Computed values

compound & method & isotropic shear modulus [GPa] & isotropic Young's modulus [GPa] & isotropic Poisson's ratio & elastic constant C11 [GPa] & elastic constant C12 [GPa] & elastic constant C13 [GPa] \\
\hline
Nb2CAs MAX phase & HSEsol & 150 & 373 & 0.242 & 396 & 126 & 179 \\